Calculated properties

crystal  symmetry  theory  Curie Weiss temperature [K]
Cs$_6$Mn$_3$Cl$_{14}$  P3  r2SCAN+U+rVV10  -0.48